At the r²SCAN level, monoclinic titanium cobalt nitride Ti6Co2N in P21/c, no. 14 shows a cell volume V (18 atoms) of 254.3 Å³.
According to SCAN+rVV10, orthorhombic intermetallic AuBi in Pmma, no. 51 has a cell volume V of 192.6 Å³ and a number of formula units Z of 4.
According to r2SCAN+U, hexagonal MnInO3 (indium manganite) in P63cm, no. 185 has a cell volume V (Z = 6) of 347.4 Å³.
At the optPBE-vdW level, orthorhombic intermetallic TaAgAl in Imma, no. 74 shows a cell volume V of 200.2 Å³ and a number of atoms in the cell of 12.
At the PBE+U level, tetragonal As2Mg2MnO9 in I4cm, no. 108 shows a cell volume V of 815.9 Å³, a number of formula units Z of 4 and a volume per atom of 14.57 Å³.
According to SevenNet-0 (machine-learned potential), tetragonal intermetallic MnNi6In in P4/mmm, no. 123 has a cell volume V of 95.84 Å³, a number of formula units Z of 1 and a volume per atom of 11.98 Å³.
At the PBEsol level, triclinic S3SeSn2 in P1, no. 1 shows a cell volume V of 170.0 Å³ and a number of formula units Z of 1.
According to MACE-MPA-0 (machine-learned potential), orthorhombic intermetallic Ti2Pd3 in Cmcm, no. 63 has a cell volume V (20 atoms) of 317.2 Å³.
At the r²SCAN level, orthorhombic intermetallic Hf5Ru6In in Immm, no. 71 shows a cell volume V of 401.5 Å³, a number of formula units Z of 2 and a volume per atom of 16.73 Å³.
At the PBEsol level, hexagonal intermetallic LaCu in P63/mmc, no. 194 shows a cell volume V (Z = 4) of 192.3 Å³.
According to PBEsol, orthorhombic europium zinc germanide EuZnGe in Immm, no. 71 has a cell volume V of 256.2 Å³, a number of atoms in the cell of 12 and a volume per atom of 21.35 Å³.
At the r²SCAN level, rhombohedral FNY2 in R-3m, no. 166 shows a cell volume V (hexagonal axes, 24 atoms) of 404.4 Å³.
At the r²SCAN level, Pr4Sc5Rh7O24 in P-1 shows a cell volume V (Z = 2) of 915.2 Å³.
According to PBEsol, tetragonal intermetallic Ti2Ru3AgAl2 in P4/mmm, no. 123 has a cell volume V (Z = 1) of 114.0 Å³.
According to LDA, trigonal AsO6PbSb in P312, no. 149 has a cell volume V (9 atoms) of 120.0 Å³.
According to PBEsol, hexagonal PbS (lead sulphide) in P63/mmc, no. 194 has a cell volume V of 104.1 Å³, a number of formula units Z of 2 and a volume per atom of 26.03 Å³.
At the r2SCAN+D3(BJ) level, rhombohedral AgBiSe2 (silver bismuth selenide) in R3m, no. 160 shows a cell volume V (hexagonal axes, Z = 3) of 357.8 Å³.
According to r²SCAN, monoclinic Mg5PbSSe4Te in Cm, no. 8 has a cell volume V (Z = 2) of 687.2 Å³ and a volume per atom of 28.63 Å³.
At the r²SCAN level, In2BP3 in P3m1 shows a cell volume V of 125.8 Å³ and a number of formula units Z of 1.
At the PET-OMAD-S (machine-learned potential) level, rhombohedral PbSeSnTe in R3m, no. 160 shows a cell volume V (hexagonal axes) of 356.7 Å³, a number of atoms in the cell of 12 and a volume per atom of 29.73 Å³.
At the rev-vdW-DF2 level, tetragonal Mg2STe in P-4m2, no. 115 shows a cell volume V of 111.2 Å³ and a number of formula units Z of 1.
According to MEAM (force field), L11 CuPt in R-3m, no. 166 has a cell volume V (hexagonal axes) of 82.90 Å³, a number of atoms in the cell of 6 and a volume per atom of 13.82 Å³.
At the PBE level, rhombohedral B2H4Sc3 in R-3m, no. 166 shows a cell volume V (hexagonal axes) of 250.3 Å³ and a number of formula units Z of 3.
At the r²SCAN level, cubic intermetallic HfZr6Zn in Pm-3, no. 200 shows a cell volume V of 175.0 Å³, a number of formula units Z of 1 and a volume per atom of 21.88 Å³.